Simulation summary

Within PBEsol, Mn$_{2}$Fe$_{3}$Pd$_{3}$ (R-3m) (remark: not the ground state) is found to have a unit cell volume (hexagonal axes, Z = 3) of 319.9 Å³.
AuCu$_{3}$ (I4/mmm) was studied in PET-MAD-S 1.6 (machine-learned potential), where its unit cell volume (8 atoms) equals 105.1 Å³.
Within r²SCAN, Sr$_{2}$HoNbO$_{6}$ (Fm-3m) is found to have a unit cell volume (40 atoms) of 576.4 Å³.
Within r²SCAN+U, Yb$_{2}$VO$_{4}$ (P4$_{2}$/ncm) is found to have a unit cell volume (28 atoms) of 342.7 Å³.